DFT (r2SCAN) run on AgInZrSe3 (P21/m, monoclinic) finished: mean bond length at the Se site for 3-fold coordination = 2.709 angstrom
rev-vdW-DF2 run on ZnGa2Se2S2 (Pm, monoclinic) finished: mean bond length at the Se site for 3-fold coordination = 2.492 angstrom, mean bond length at the S site for 3-fold coordination = 2.398 angstrom